DFT results

HfZr3Nb (space group P-1) by DFT (r2SCAN) -> energy above hull 99 meV/atom, cohesive energy 5.89 eV/atom, states at Fermi level 1.17 per eV per atom, unenhanced Sommerfeld coefficient 13.80 mJ/(mol K²), density 8.23 g/cm³, formation energy with spin-orbit coupling 0.079 eV/atom
Sc3TiRu4 (space group P4/mmm) by DFT (r2SCAN) -> energy above hull 4 meV/atom, cohesive energy 5.88 eV/atom, states at Fermi level 0.60 per eV per atom, unenhanced Sommerfeld coefficient 11.28 mJ/(mol K²), density 7.73 g/cm³
Y4RhZn2Al (space group R-3m) by DFT (r2SCAN) -> energy above hull 28 meV/atom, cohesive energy 4.09 eV/atom, states at Fermi level 0.54 per eV per atom, unenhanced Sommerfeld coefficient 10.24 mJ/(mol K²), density 5.80 g/cm³
BaIn2As2 (space group R-3m) by r2SCAN+rVV10 -> energy above hull 6 meV/atom, cohesive energy 3.53 eV/atom, states at Fermi level 0.002 per eV per atom, unenhanced Sommerfeld coefficient 0.020 mJ/(mol K²), density 5.75 g/cm³
Nb2Co3Ge (space group P6_3/mmc) by DFT (r2SCAN) -> energy above hull 53 meV/atom, cohesive energy 5.40 eV/atom, states at Fermi level 0.63 per eV per atom, unenhanced Sommerfeld coefficient 8.88 mJ/(mol K²), density 8.82 g/cm³
NbWMo2(010) surface (space group Immm), d_slab = 9.0 Å by PBEsol+DMFT -> electronic heat capacity coefficient γ 7.028 mJ/(mol K²)
TiNb3 (space group Fm-3m) by PET-OMAD-S (machine-learned potential) -> lowest optical phonon at the zone centre (negative if imaginary) 122.2 cm⁻¹, mean linear thermal expansion coefficient at 300 K 8.838 10⁻⁶/K, mean Grüneisen parameter at 300 K 1.518, heat capacity at constant pressure at 300 K 97.12 J/(mol K), entropy at 298.15 K 150.32 J/(mol K)
amorphous In3SbTe2 by r2SCAN+rVV10 (remark: a learned potential made the glass) -> vibrational entropy at 300 K 6.16 k_B per atom, zero-point energy 16.3 meV/atom
Zr3Cu4Si6 (space group I4/mmm) by DFT (r2SCAN) -> vibrational entropy (50 K) 16 J/(mol K), vibrational entropy (100 K) 82 J/(mol K), vibrational entropy (200 K) 224 J/(mol K), vibrational entropy (298 K) 333 J/(mol K), vibrational entropy (600 K) 546 J/(mol K), vibrational entropy (1000 K) 708 J/(mol K)
LaIBr (space group Cmcm) by r2SCAN+rVV10 -> energy above hull 23 meV/atom, cohesive energy 4.23 eV/atom, states at Fermi level 0.34 per eV per atom, unenhanced Sommerfeld coefficient 2.37 mJ/(mol K²), density 5.72 g/cm³, formation energy with spin-orbit coupling -1.834 eV/atom
Ba2Pd5P4 (space group Fmmm) by DFT (r2SCAN) -> energy above hull 63 meV/atom, cohesive energy 4.27 eV/atom, states at Fermi level 0.39 per eV per atom, unenhanced Sommerfeld coefficient 10.0 mJ/(mol K²), density 7.03 g/cm³
FeCo8 (space group I4/mmm) by PBEsol+DMFT -> electronic heat capacity coefficient γ 105.12 mJ/(mol K²)
Ag7Ga5 (space group C2/m) by DFT (r2SCAN) -> energy above hull 40 meV/atom, cohesive energy 2.83 eV/atom, states at Fermi level 0.27 per eV per atom, unenhanced Sommerfeld coefficient 7.8 mJ/(mol K²), density 8.99 g/cm³
Mn2Pd2Au (space group C2/m) by DFT (r2SCAN) -> energy above hull 50 meV/atom, cohesive energy 4.04 eV/atom, states at Fermi level 0.31 per eV per atom, unenhanced Sommerfeld coefficient 3.65 mJ/(mol K²), density 11.24 g/cm³, formation energy with spin-orbit coupling -0.426 eV/atom
Ag2Sn3Te4 (space group C2/m) by r2SCAN+rVV10 -> vibrational entropy (50 K) 108.0 J/(mol K), vibrational entropy (100 K) 229.5 J/(mol K), vibrational entropy (200 K) 375.3 J/(mol K), vibrational entropy (298 K) 462.6 J/(mol K), vibrational entropy (600 K) 619.2 J/(mol K), vibrational entropy (1000 K) 733.5 J/(mol K)
Sr2AlGe2 (space group C2/m) by DFT (r2SCAN) -> energy above hull 72 meV/atom, cohesive energy 3.54 eV/atom, states at Fermi level 0.40 per eV per atom, unenhanced Sommerfeld coefficient 4.75 mJ/(mol K²), density 4.25 g/cm³